Computed values

formula & symmetry & case & method & result \\
\hline
rhombohedral Al4CdSb4S & R3m & neutral Al vacancy (VAl), under Al-rich growth conditions, 3a site at x = 0, y = 0, z = 0.79 & r²SCAN+rVV10 & E_f 3.11 eV \\
NbS2 & R-3m & +4.5% uniaxial strain along [1-100] & HSE06+D3(BJ) & volume 18.9 Å³/atom \\
hexagonal BiInCu & P63mc & - & optB88-vdW & lowest optical phonon frequency at Γ (imaginary shown as negative) 34.07 cm⁻¹ \\
GaGeTe/PtS2 bilayer & - & - & HSE06 with r²SCAN's spin-orbit shift & computed band gap of PtS2 2.62 eV; computed band gap of GaGeTe 1.58 eV \\